Calculated properties

LDA predicts that antimony at the selenium position (SbSe) (site 2 of 4) in Mo2CrS2Se4 (space group P3m1) (site fraction 1/16) (remark: doubtful: it includes the strain energy of another functional's geometry) has a substitutional energy of 3.02 eV.